Simulation summary

Within HSE06, Pb2HfOS3 (Immm) is found to have a frequency of the lowest Γ-point optical mode (negative values denote imaginary frequencies) of -122.0 cm⁻¹.
Mg6Zn2N (P4/mmm) was studied in PBEsol, where its frequency of the lowest Γ-point optical mode (negative values denote imaginary frequencies) equals 97.47 cm⁻¹.
Within r²SCAN+rVV10, glassy HfO2-SrO-Sc2O3 (molar ratio 57.9:32.8:9.3) (remark: a learned potential made the glass) is found to have a specific mass of 7.02 g/cm3.
CsRb2NpF6 (C2/m) was studied in r²SCAN+U, where its average volume per atom equals 24.1 A^3/atom.
Within r²SCAN + SOC, p-type transport in ordered Bi2Se2.5S0.5 (C2/m) (remark: The undoped crystal's own electrons and holes change the coefficient by 10 μV/K or more up to 10²⁰ per cm³ at 300 K, up to 10²¹ at 600 K and up to 10²¹ at 900 K, and the second set's often at heavier doping and lower temperature too. Those values, of which some even have their sign reversed, hang on the overlap, and on giving electrons and holes the same relaxation time. r2SCAN can close a real gap. HSE06 gives these bands a gap of 0.07 eV) is found to have a max. power factor/τ (Seebeck magnitude ≥ 100 μV/K, T = 300 K) of 9.9 ×10¹⁰ W/(m K² s).
Within r²SCAN+rVV10, Rb2NaGaCl6 (P-3m1) is found to have an energy above the hull (EAH) of 32 meV/atom, a cohesive energy of the solid of 3.31 eV/atom and a volumetric mass density of 2.91 g/cm3.
Within r²SCAN, W3CrPt8 (Pmmm) is found to have a ΔHf of -0.35 eV/atom.
Within r²SCAN, the (107) surface of Ca2MgMn2P2O2 (I4/mmm) is found to have a specific surface energy of 1.15 J/m^2.